## SiKOx glass (Si:K = 71:29)
r2SCAN+rVV10 results
remark: a learned potential made the glass
density: 2.24 g/cm³

## rhombohedral MgHf2Rh4Sn in #166
DFT (r2SCAN) results
unscreened plasma energy of free electrons: 3.73 eV
lowest plasmon: 14.48 eV
sunlight absorbed by an opaque piece: 50 %
daylight through a 10 nm film: 35 %
width of hyperbolic range: 0.00 eV
mean interband ε2 from 800 to 2500 nm: 23

## tetragonal Hf2CoZn in #123
r2SCAN + spin-orbit coupling results
orbital moments (spins along c, Co): 0.074 μB
orbital moments (spins along a, Co): 0.072 μB

## amorphous Ga0.8Sc0.2O1.5/4H-SiC stack
r2SCAN with hybrid band edges results
remark: a learned potential made the glass
hole barrier: 2.62 eV

## hexagonal Er3CuSnS7 in #173, Al substituting for Sn
r2SCAN with HSE06 band edges results
remark: further charges may be stable; 4f levels left out
transition level above valence band (0/-1): 0.46 eV
transition level below conduction band (0/-1): 2.02 eV

## Ca2Co5B4 in Fmmm
DFT (r2SCAN) results
states at the Fermi level: 0.51 per eV per atom

## orthorhombic Cu2ZrSe2Te in #44
r2SCAN+rVV10 results
calculated band gap: 0.53 eV

## monoclinic BiCrO4F in #12
DFT (r2SCAN) results
elastic constant (C11): 72.6 GPa
elastic constant (C12): 23.2 GPa
elastic constant (C13): 40.2 GPa
elastic constant (C22): 167 GPa
elastic constant (C23): 25.6 GPa
elastic constant (C33): 105 GPa

## trigonal Mn2Ga2S5 in #164, T = 300 K
r2SCAN+rVV10 results
frequency below which heat is carried (50%): 52 cm-1
frequency below which heat is carried (90%): 123 cm-1

## Y2CuZnAs2O2 in P-4m2, at 600 K
DFT (r2SCAN) results
median speed (heat carriers along the best direction): 2.2 km/s
median lifetime (heat carriers along the best direction): 1.1 ps

## rhombohedral Rh3Zn4 in #148
DFT (r2SCAN) results
unscreened plasma energy of free electrons: 4.50 eV
least unscreened plasma energy over polarisations: 4.33 eV
lowest plasmon: 13.72 eV
plasmonic quality −ε1/ε2 at 633 nm: 0.12
sunlight absorbed by an opaque piece: 41 %
daylight through a 10 nm film: 24 %

## Ti3Co4In in R-3m
DFT (r2SCAN) results
mean interband ε2 from 800 to 2500 nm: 20

## BaBi in C2/m
r2SCAN+rVV10 results
states at Fermi level with spin-orbit coupling: 0.22 per eV per atom

## trigonal SrCoAsO6 in #149
r2SCAN+U results
electrons per atom (filled shells, O 2p): 4.9
band centre from the valence band top (filled shells, O 2p): -2.43 eV

## rhombohedral CBiO3 in #166
HSE06+D3 results
calculated band gap: 2.60 eV

## tetragonal NbV5Sb2 in #115
DFT (r2SCAN) results
quadrupole coupling size (Sb): 43.6 MHz
highest NQR line (Sb): 13.0 MHz